DFT results

At the r2SCAN with HSE06's shift level, Zn22.9Ga10.5Al7.5Zr3.1O56 glass (remark: a learned potential made the glass) shows a refractive index at 633 nm of 1.899.

According to r2SCAN with HSE06's shift, Zn33.4W6.4In3O57.2 glass (remark: a learned potential made the glass) has a refractive index at 633 nm of 2.069.

At the r2SCAN with HSE06's shift level, In37.4Zn3.3O59.3 glass (remark: a learned potential made the glass) shows a refractive index at 633 nm of 2.166.

At the r2SCAN with HSE06's shift level, In28.7Al5.1Sn3.1Ga2.4O60.6 glass (remark: a learned potential made the glass) shows a refractive index at 633 nm of 2.056.